- Pd2As on 3C-SiC(001): r²SCAN with HSE06 band edges (remark: this method failed its lab check) electron injection barrier 0.80 eV, hole injection barrier 1.42 eV
- Ru$_2$LaSiAs [I4mm, No. 107]: PET-OMAD-S (machine-learned potential) softest optical mode frequency at q = 0 (negative if unstable) 101.4 1/cm
- ordered Zn$_{0.75}$Cd$_{0.25}$At$_2$ [P-3m1, No. 164]: HSE06+D3 highest Γ-point phonon frequency of the simulation cell 143.1 1/cm, enthalpy of mixing ΔH$_{mix}$ from the P-3m1 end members CdAt$_2$ and ZnAt$_2$ 6.313 meV per atom
- PdK$_2$BrCl$_3$ [Amm2, No. 38]: HSE06 calculated smallest direct gap 2.73 eV, calculated SOC-corrected band gap 2.69 eV
- La$_2$TlO$_2$ [I4/mmm, No. 139]: r2SCAN ΔH$_f$ -2.66 eV atom⁻¹
- BeZnTe$_2$ [Cm, No. 8], T = 600 K: r²SCAN+rVV10 50% quantile of the κ$_L$-weighted phonon frequency distribution 40 1/cm, 90% quantile of the κ$_L$-weighted phonon frequency distribution 92 1/cm
- In$_3$Ag$_2$Ba$_8$ [Cmmm, No. 65]: r2SCAN ΔH$_f$ -0.31 eV atom⁻¹
- Au$_5$Cs$_6$I [C2/m, No. 12]: r2SCAN energy above the convex hull 59 meV per atom, cohesive energy 2.41 eV atom⁻¹, theoretical density 5.28 g/cc, DFT+SOC formation energy -0.487 eV atom⁻¹
- Os$_7$U$_4$Si$_6$ [I4/mmm, No. 139]: r2SCAN (remark: the magnetic order is undecided) absolute spin polarisation at the Fermi level 10 %
- TlNiFe2Cl8 [Cm]: r²SCAN+U+rVV10 μ_0M_s 0.27 T
- Ba2RhTiO6 [Fm-3m]: r2SCAN volume-normalized absorption cross section of a small nanosphere in water (400–700 nm) 5.8 μm²/μm³, volume-normalized absorption cross section of a small nanosphere in water (700–1350 nm) 1.1 μm²/μm³
- Sn$_4$GaAg$_3$Sr$_2$ [P-4m2, No. 115]: r2SCAN ΔH$_f$ -0.38 eV atom⁻¹
- In$_3$O$_2$F$_5$ [Pnma, No. 62]: r2SCAN B/G ratio 2.29, speed of longitudinal sound waves 5.40 km/s, shear-wave speed c$_s$ 2.84 km/s, average sound speed v$_{avg}$ 3.17 km/s, Debye temperature (Θ$_D$) 416 K, minimum phonon thermal conductivity 1.2 W/(m·K)
- IrBa$_6$O [P-31m, No. 162]: r²SCAN+rVV10 bulk modulus B 13 GPa
- SmIO$_5$ [C2/c, No. 15]: HSE06 optical dielectric constant 3.56, min ω$_{opt}$(Γ) 53 1/cm, maximum phonon frequency ω$_{max}$ at Γ (with NAC) 936 1/cm
- Np$_2$PdKS$_4$ [Cmcm, No. 63]: r2SCAN N(E$_F$) including spin-orbit coupling 0.25 per eV per atom
- CuMg2AlSe4 [I-42m]: r²SCAN shifted to the HSE06 gap n$_o$(589 nm) 2.40, index of refraction for c-polarized light (589 nm) 2.34
- NbMo2S3Se3 [Cm]: r²SCAN+D3(BJ) ΔH$_f$ -0.98 eV atom⁻¹
- B$_2$O$_3$-P$_2$O$_5$ glass (30 mol% P$_2$O$_5$, balance B$_2$O$_3$): r²SCAN+rVV10 (remark: a learned potential made the glass) high-frequency dielectric constant ε$_∞$ 2.30, ε(0) 4.16
- C$_{13}$H$_{15}$NO [P-1, No. 2]: r²SCAN+rVV10 electron DOS effective mass 3.1 m0, effective conduction band density of states (300 K) 1.4e+20 cm^-3, energy offset of the second conduction band from the first 0.16 eV, hole effective mass m$_h$* 8.8 m0, density-of-states mass m$_d$* for holes 10 m0, N$_V$ (300 K) 8.1e+20 cm^-3
- NiPt$_3$Co$_4$ [Immm, No. 71], (010)-oriented surface, d$_{slab}$ = 3.7 Å: HISS (remark: doubtful: it includes the strain energy of another functional's geometry) surface formation energy 1.78 J/m2
- Cd$_3$Mg$_3$S$_2$Se$_4$ [P3m1, No. 156], neutral Cd-on-Mg antisite defect (CdMg) (next to 3 S and 1 Se), 36 atoms per supercell: RS-DDH calculated largest eigenvalue gap in the neighborhood of the Fermi level 2.412 eV, calculated energy gap between occupied and unoccupied states 2.412 eV
- Fe3Au2 [I4/mmm]: r2SCAN ΔH$_f$ 0.03 eV atom⁻¹
- ScInAl2N4 [R-3m], at 2.5 GPa: DD-RSH-CAM calculated direct gap E$_g$,dir 4.068 eV
- W$_3$VSe$_8$ [Imm2, No. 44]: r²SCAN+D3(BJ) theoretical density 8.397 g/cc, ⟨d$_{NN}$⟩ 2.510 Å, a-axis length 3.305 Å, b 25.79 Å, unit-cell parameter c 5.729 Å, ⟨d⟩ from the V site to its 6 NNs 2.484 Å
- NpBa$_2$Cs$_3$Se$_6$ [C2/m, No. 12]: r²SCAN+rVV10 shifted to the HSE06 gap refractive index n for 589 nm light polarised normal to (001) 2.41, refractive index for 589 nm light polarised parallel to the a-axis 2.74, refractive index for 589 nm light polarised parallel to the b-axis 2.85
- Ga$_2$CaBa$_2$As$_4$ [C2/m, No. 12], T = 600 K: r²SCAN+rVV10 κ$_{lat}$ (a axis) 0.80 W/(m·K), lattice contribution to the b-axis thermal conductivity 1.5 W/(m·K), lattice thermal conductivity along the c axis 0.73 W/(m·K)
- ordered BeTe$_{0.5}$Se$_{0.5}$ [I-42d, No. 122], F-on-Se substitution (FSe), under the most favorable growth conditions for the defect: r²SCAN with HSE06 band edges formation energy E$_f$ of the defect with charge +1 for a Fermi level at the top of the valence band 0.73 eV, formation energy E$_f$ of the defect with charge 0 for a Fermi level at the top of the valence band 2.88 eV, formation energy E$_f$ of the defect with charge -1 for a Fermi level at the top of the valence band 5.05 eV
- RhMoSi$_2$ [P2$_1$, No. 4]: r2SCAN cell volume per atom 13.7 A^3/atom
- HgCrAsO6 [P312]: HSE06 calculated smallest direct gap 1.32 eV
- VAlY$_2$O$_6$ [P2$_1$/c, No. 14]: r²SCAN+U (remark: without LO-TO splitting) ω$_{max}$(Γ) 717 1/cm
- Sr3CaMnO6 [R-3c], at 300 K: r²SCAN+U κ$_{lat}$ (a axis) 5.7 W/(m·K), lattice contribution to the b-axis thermal conductivity 5.7 W/(m·K), lattice thermal conductivity along the c axis 8.6 W/(m·K)